r2SCAN run on TmZn12 (space group I4/mmm) finished: worst-axis ρ_0λ = 19.9 ×10⁻¹⁶ Ω m²
r2SCAN run on Rh2Zn4GeSi (space group P-6m2) finished: worst-axis ρ_0λ = 85.4 ×10⁻¹⁶ Ω m²
r2SCAN run on CaAu10Al2 (space group Fmmm) finished: worst-axis ρ_0λ = 19.3 ×10⁻¹⁶ Ω m²